| crystal | symmetry | system | method | remark | result | expt. |
|---|---|---|---|---|---|---|
| In2TeSe | P4mm | - | PBEsol | - | lowest zone-center optical phonon frequency (negative if imaginary) 35.90 cm-1; ρ_ab (phonon-limited, 300 K) 29.32 μΩ·cm; ρ_c (phonon-limited, 300 K) 49.71 μΩ·cm; EPC constant λ 0.927; electron MFP at 300 K 4.217 nm | - |
| Si28.4B8O53.5N10.2 glass | - | - | r²SCAN+rVV10 | a learned potential made the glass | c_v (harmonic, 100 K) 0.248 J/(g K); c_v (harmonic, 150 K) 0.402 J/(g K); c_v (harmonic, 200 K) 0.535 J/(g K); c_v (harmonic, 250 K) 0.650 J/(g K); c_v (harmonic, 300 K) 0.749 J/(g K); c_v (harmonic, 400 K) 0.902 J/(g K) | - |
| ordered Ga0.5Al0.5Sb0.5As0.5 | #160 | positive charge carriers (holes) | r²SCAN with spin–orbit coupling | The undoped crystal's own electrons and holes change the coefficient by 10 μV/K or more up to 10¹⁹ per cm³ at 300 K, up to 10¹⁹ at 600 K and up to 10²⁰ at 900 K, and the second set's often at heavier doping and lower temperature too. Those values, of which some even have their sign reversed, hang on the gap, and on giving electrons and holes the same relaxation time. r2SCAN usually makes a gap too narrow. HSE06 gives these bands a gap of 0.04 eV | S (600 K, doping 1e+18 cm⁻³) -28 uV/K; S (600 K, doping 1e+19 cm⁻³) 37 uV/K; S (600 K, doping 1e+20 cm⁻³) 126 uV/K; S (600 K, doping 1e+21 cm⁻³) 55 uV/K | - |
| CaZrSb | #129 | - | r²SCAN+rVV10 | - | shear modulus of elasticity 39.2 GPa; modulus of elasticity 98.2 GPa; Poisson's ratio σ 0.25; ρ 5.29 g/cm³; bulk modulus of elasticity 66.2 GPa; universal anisotropy index A^U 0.41 | - |
| CaSn(PO4)2 | #12 | - | r²SCAN | - | hull distance 2 meV per atom; cohesive energy (E_coh) 5.45 eV/atom; ρ 3.83 g/cm³; formation energy with SOC -2.549 eV/atom | - |
| Ba2HgAsP | #36 | - | r²SCAN+rVV10 | - | mean atomic volume 31.2 Å3/atom | - |
| BaLaAuS3 | #62 | - | r²SCAN | - | magnetic moment 0.00 μB per atom | - |
| AgCu2AsS4 | #121 | - | r²SCAN | - | lowest zone-center optical phonon frequency (negative if imaginary) 36.71 cm-1; average lattice thermal conductivity at 300 K 1.427 W/m·K; κ_L (⊥ c, 300 K) 1.547 W/m·K; average lattice thermal conductivity of the isotopically pure crystal at 300 K 1.430 W/m·K | - |
| C10H12Cl2AgN4O2 | P-1 | at 1.5 GPa | r²SCAN+D3(BJ)-ATM | - | mean atomic volume 9.6 Å3/atom | - |
| Sr2Zn4AlGe3 | P-4m2 | - | r²SCAN | - | interband ε_2 at 3 eV 21; interband ε_2 at 5 eV 6.4 | - |
| RhIrZn6 | #25 | - | r²SCAN | - | interband ε_2 at 3 eV 10; interband ε_2 at 5 eV 9.0 | - |
| La3CuO2Se3 | #62 | - | r²SCAN | - | hole effective mass along a 0.26 m_0; hole eff. mass (c direction) 1.8 m_0; hole effective mass along [010] 2.2 m_0 | - |
| Cs2NbF6 | #12 | - | HSE06 | - | computed smallest valence-to-conduction band separation at the same k-point 2.33 eV | - |
| Ca3Cu2O4Cl2 | I4/mmm | - | r²SCAN | - | shear modulus of elasticity 46.7 GPa; modulus of elasticity 115 GPa; Poisson's ratio σ 0.23; ρ 4.00 g/cm³; bulk modulus of elasticity 48.0 GPa; universal anisotropy index A^U 2.7 | - |
| ZrO2 covered by crystalline IrRu | - | - | r²SCAN | a learned potential made the glass; this method failed its lab check | metal gate effective work function 4.807 eV | - |
| BaNb0.25Zr0.75O3 | #221 | disordered solid solution | r²SCAN | - | mixing energy 11.6 meV per atom; interaction parameter Ω 0.309 eV per shared site; net spin moment m_s 0.03 μB per atom; ρ 6.30 g/cm³; relative excess volume V^E/V_Vegard 0.1 % | - |
| Ni3AgSn2Sb | #8 | - | r²SCAN | - | lattice constant a 12.10 angstrom; lattice parameter b 4.135 angstrom; c-axis lattice parameter 5.036 angstrom; ρ 8.846 g/cm³; average nearest-neighbour interatomic distance 2.538 angstrom; interaxial angle β in the conventional cell 106.5 ° | - |
| LiCa2ReN4 | #11 | - | r²SCAN shifted to the HSE06 gap | - | direct optical absorption onset E_onset at 1 μm⁻¹ 3.52 eV; computed onset–gap separation (E_onset − E_gap) 0.79 eV; direct optical absorption onset E_onset at 10 μm⁻¹ 3.82 eV; optical absorption coefficient for vertical transitions at a wavelength of 589 nm 0.00 per μm; ideal solar cell efficiency for a 0.5 μm thick absorber with direct absorption only 1.4 % | - |
| SrPtO3 | #182 | constrained to the CaPtO3 lattice | r²SCAN | - | hole effective mass m_h* harmonically averaged over directions 1.946 m_0 | - |
| Bi2TeSe6 | #4 | - | r²SCAN+rVV10 | - | ρ 6.27 g/cm³; energy above the convex hull of competing phases 20 meV per atom; cohesive energy (E_coh) 2.87 eV/atom | - |
| Sc4Pt2AgZn | #166 | - | r²SCAN | - | bulk modulus B_0 118 GPa | - |
| YSc3C2S2 | #156 | - | r²SCAN | - | Pugh ratio (K/G) 1.41; longitudinal elastic wave velocity (v_l) 7.88 km s⁻¹; speed of sound (transverse waves) 4.76 km s⁻¹; average sound speed v_avg 5.26 km s⁻¹; Debye temperature T_D 617 K; minimum lattice thermal conductivity 1.5 W/m·K | - |
| α-AlF3 | #167 | - | r²SCAN | - | ΔE_f -3.87 eV/atom | formation enthalpy -1504.1 kJ/mol, or -3.8972 eV/atom (hexagonal, 298 K) |
| CsCdPuCl6 | #74 | - | r²SCAN+U | - | opposite-spin valence band edge below the VBM 1.45 eV; onset of opposite-spin states above the bottom of the conduction band 1.06 eV | - |
| Ge3Si6C | Imm2 | - | GFN1-xTB (tight binding) | - | mean atomic volume 20.2 Å3/atom | - |
| tetragonal Hf3Ge(100)/tetragonal CaMoO4(001) interface | - | - | r²SCAN+rVV10 | this method failed a lab check: work of separation | ideal work of separation (W_sep) 2.73 J m⁻² | - |
| film of monoclinic Nb2O5(100) on orthorhombic BeSiN2(100) | - | - | r²SCAN+rVV10 with HSE06 band edges | - | E_v(film) - E_v(substrate) -0.99 eV; E_c(film) - E_c(substrate) -3.39 eV | - |
| GaUBr6 | #12 | - | r²SCAN+rVV10 | - | magnetic moment 0.00 μB per atom | - |
| ZnSiN2 | #122 | - | r²SCAN | - | static dielectric constant 9.2 | - |
| Ra5Po4S | Immm | - | r²SCAN+rVV10 | - | computed SOC-corrected minimum direct gap 1.43 eV | - |
| MgHfO3 | R3c | at 300 K | r²SCAN | - | phonon thermal conductivity (κ_ph) 12 W/m·K; isotope-pure lattice thermal conductivity (LTC) 12 W/m·K; κ_lat (grain size 100 nm) 6.6 W/m·K; lattice component of thermal diffusivity 4.3 mm²/s; ρc_v 2.78 MJ/(m³ K); anharmonic phonon linewidth as a percentage of phonon frequency (weighted by heat capacity) 1.3 | - |
| Al25.2P5.2Si4.1B2.6O62.9 glass | - | - | r²SCAN+rVV10 | a learned potential made the glass | 300 K min. thermal conductivity (Cahill-Pohl) 1.3 W/m·K; high-temperature minimum thermal conductivity (Cahill model) 1.5 W/m·K; longitudinal sound velocity 6.77 km s⁻¹; transverse sound speed c_T 3.82 km s⁻¹ | - |